First-principles data

- hafnium indium carbide MAX phase [No. 194]: OFR2 cell volume V 138.4 Å³, number of formula units Z 2
- tetragonal Co$_2$ZrSb$_2$ [No. 139]: MACE-MPA-0 (machine-learned potential) (remark: doubtful: it relaxed to a cell whose proportions differ from the given one's by over 8%) cell volume V (10 atoms) 176.9 Å³